Computed values

PET-OMat-S+D3(BJ) (machine-learned potential) predicts that BiMgCaI (space group R3̄m) (remark: without LO-TO splitting) has a highest zone-center phonon of 247 cm⁻¹.
DFT (r2SCAN) predicts that Ga₆V₆Hf (space group Immm) has a mean Bader charge (Hf) of 1.45 e, a mean Bader charge (V) of 0.53 e and a mean Bader charge (Ga) of -0.77 e.